HSE predicts that C<sub>16</sub>H<sub>10</sub>N<sub>4</sub> (C2) has a computed band gap of 3.13 eV.
r2SCAN+rVV10 predicts that SrSe<sub>2</sub> (I4/mcm) (at T = 300 K) has a 50% thermal conductivity accumulation frequency at 100 nm grain size of 70 cm^-1 and a 90% thermal conductivity accumulation frequency at 100 nm grain size of 122 cm^-1.
r2SCAN+U predicts that BaFeBP2O9 (P-1) has a K<sub>0</sub> of 92 GPa.
r²SCAN gives Pd<sub>6</sub>InSb<sub>2</sub> (P-62m) a n(Pd 4d) per atom summed over filled states of 9.4, a palladium 4d band centre (filled states only, Fermi level at zero) of -3.05 eV, a n(In 5s) per atom summed over filled states of 1.2, an indium 5s band centre (filled states only, Fermi level at zero) of -6.22 eV, a n(In 5p) per atom summed over filled states of 2.1 and an indium 5p band centre (filled states only, Fermi level at zero) of -3.57 eV.
r2SCAN+U gives a Sr<sub>4</sub>FeSbO<sub>8</sub>(110) slab (Cmmm) (terminated by a half-occupied layer of Fe, with Sr beneath) a perpendicular relaxation of the outermost iron atoms away from the slab's central plane of -0.39 Å.
r²SCAN gives Pd<sub>12</sub>PtAu<sub>3</sub> (P4/mmm) an absolute value of the spin moment μ<sub>S</sub> at the Pt site (SOC included) of 0.39 μB and a net μ<sub>spin</sub> (SOC) of 3.05 μB per formula unit.
r2SCAN+rVV10 gives C<sub>20</sub>H<sub>32</sub>MnN<sub>6</sub>O<sub>12</sub> (P-1) an effective mass of electrons of 18.00 m0.
HSE gives TiN (Pm-3m) a magnetic moment of 0.15 μB per atom.
HSE predicts that Co<sub>3</sub>Si (Fm-3m) has a lowest zone-center optical phonon frequency (negative if imaginary) of 190.4 cm^-1.
r²SCAN gives LuGa(BO<sub>3</sub>)<sub>2</sub> (R-3) a K<sub>0</sub> of 185 GPa.
r²SCAN gives Lu3Os4Si13 (Pm-3n) a L* (CIELAB colour) of 75, a CIE 1976 a* coordinate of 0.00, a b* coordinate in CIELAB colour space of 2 and a C* of 2.
r²SCAN gives Cs<sub>2</sub>MoIO<sub>4</sub>F<sub>5</sub> (Cmc2<sub>1</sub>) a computed minimum direct band gap with spin-orbit coupling of 3.76 eV.
r2SCAN with HSE06 band edges predicts that lanthanum on the calcium site in K<sub>2</sub>Ca<sub>6</sub>Si<sub>4</sub>O<sub>15</sub> (P2/c) (Wyckoff site 4g, x = 0.49, y = 0.23, z = 0.42) (remark: further charges may be stable) has a number of singly occupied orbitals in the +1 charge state of 0.00 and a number of singly occupied orbitals in the 0 charge state of 1.
r²SCAN predicts that NbPtGa (P6<sub>3</sub>/mmc) has a K<sub>0</sub> of 204 GPa.
r2SCAN+rVV10 gives Dy<sub>4</sub>MgS<sub>7</sub> (Cm) a K<sub>0</sub> of 81 GPa.
r2SCAN+SOC gives FeCo<sub>2</sub>Al<sub>4</sub> (I4/mmm) a magneto-crystalline anisotropy energy density K<sub>MCA</sub> of 0.39 MJ/m³ and a magnetocrystalline anisotropy energy of 0.073 meV per magnetic atom.